First-principles data

Compound, Symmetry, Functional, Remark, Result
GaIn4P5, "R3m, rhombohedral", r²SCAN, -, volume of the unit cell (hexagonal axes) 739.8 Å³; number of atoms in the cell 30; volume per atom 24.66 Å³
Co8OsO32S7, "Pm, monoclinic", r2SCAN+U, -, volume of the unit cell (48 atoms) 548.6 Å³
CoSe, R3m, r²SCAN, -, "volume of the unit cell (hexagonal axes, Z = 9) 286.0 Å³; volume per atom 15.89 Å³"
Zn2Au2La, "I4/mmm, tetragonal", WC, -, volume of the unit cell 204.6 Å³; number of atoms in the cell 10
A15 V3Si, Pm-3n, GGA-PBEsol, -, volume of the unit cell 100.6 Å³; number of formula units Z 2
Hg3STe2, "C2, monoclinic", MACE-MPA-0 (machine-learned potential), -, volume of the unit cell (12 atoms) 387.0 Å³; volume per atom 32.25 Å³
C10H12Cl2O4, P21/c, r2SCAN+rVV10, -, volume of the unit cell (56 atoms) 556.6 Å³
BaSrHf2O6, P4/mmm, GGA-PBEsol, -, volume of the unit cell (10 atoms) 140.4 Å³
AlGa3P3Sb, "P3m1, trigonal", PET-OMAD-S+D3(BJ) (machine-learned potential), -, volume of the unit cell 171.5 Å³; number of formula units Z 1
In2SbSe, P4/mmm, GGA-PBEsol, -, volume of the unit cell 103.3 Å³; number of formula units Z 1; volume per atom 25.83 Å³
SrN3Cl, "P21/m, monoclinic", SevenNet-0 (machine-learned potential), -, volume of the unit cell 179.7 Å³; number of formula units Z 2
Cu3Ir, "P63/mmc, hexagonal", HSEsol, -, volume of the unit cell 96.74 Å³; number of atoms in the cell 8
RhMnCl6, "C2, monoclinic", r2SCAN+rVV10, -, volume of the unit cell 354.7 Å³; number of formula units Z 2
GaSn2Zr, "I4/mmm, tetragonal", LDA, -, volume of the unit cell 164.3 Å³; number of formula units Z 2
NiAl, Pmmn, SevenNet-0 (machine-learned potential), -, volume of the unit cell 145.5 Å³; number of formula units Z 6
ScAlN2, P4/mmm, GGA-PBE, -, volume of the unit cell 40.82 Å³; number of formula units Z 1; volume per atom 10.20 Å³
ICl, P21/c, SCAN, -, volume of the unit cell (16 atoms) 571.8 Å³
GaRu2Ti3, "P4/mmm, tetragonal", LDA, -, volume of the unit cell 85.19 Å³; number of atoms in the cell 6
rock-salt rubidium fluoride, "Fm-3m, cubic", GGA-PBE, -, volume of the unit cell 189.3 Å³; number of formula units Z 4; volume per atom 23.66 Å³
MnHfBa2O6, "Fm-3m, cubic", GGA-PBEsol, not the ground state, volume of the unit cell (Z = 4) 511.9 Å³
palladium oxide, "F-43m, cubic", MACE-MPA-0 (machine-learned potential), -, volume of the unit cell 120.2 Å³; number of formula units Z 4
Zr5HfN8, "R-3m, rhombohedral", revPBE, -, "volume of the unit cell (hexagonal axes, 42 atoms) 581.5 Å³"
rock-salt cobalt monohydride, -, GGA-PBE, -, volume of the unit cell (8 atoms) 50.80 Å³; volume per atom 6.350 Å³
LaRuIn5, P4/mmm, WC, -, volume of the unit cell (Z = 1) 165.1 Å³
TaMoGeSi3, Amm2, PET-OMat-S (machine-learned potential), -, volume of the unit cell 174.9 Å³; number of atoms in the cell 12
C15 Pt2Er, -, r²SCAN, -, volume of the unit cell (Z = 8) 439.0 Å³; volume per atom 18.29 Å³
PtRuF6, P312, r²SCAN, -, volume of the unit cell 95.53 Å³; number of formula units Z 1; volume per atom 11.94 Å³
hexagonal-diamond Ge, P63/mmc, Tersoff (force field), -, volume of the unit cell (4 atoms) 90.51 Å³; volume per atom 22.63 Å³
Cd2AsAt, "I-42d, tetragonal", r2SCAN-L, -, volume of the unit cell 568.0 Å³; number of atoms in the cell 16; volume per atom 35.50 Å³
Al5Ru3, "Amm2, orthorhombic", AM05, -, volume of the unit cell (Z = 2) 224.4 Å³
SiGeCl4, Pmn21, LDA, -, volume of the unit cell 307.3 Å³; number of atoms in the cell 12
Zn2As3Br, "C2/c, monoclinic", r²SCAN, -, volume of the unit cell 543.7 Å³; number of atoms in the cell 24